| Formula | Space group | Method | Result |
|---|---|---|---|
| hexagonal titanium indium lead nitride Ti4InPbN2 | P-6m2 | MACE-MPA-0 (machine-learned potential) | unit cell volume (Z = 1) 119.7 Å³ |
| Ag2AuSbTe4 | I-42m | HISS | volume of the unit cell (16 atoms) 520.4 Å³ |
| monoclinic sodium silver lutetium chloride Na2AgLuCl6 | P2_1/c | r2SCAN | unit cell volume 483.4 Å³; number of atoms in the cell 20 |
| hexagonal Co-Pd-Ni compound CoPdNi6 | P-6m2 | PBEsol | unit cell volume (8 atoms) 88.11 Å³; volume per atom 11.01 Å³ |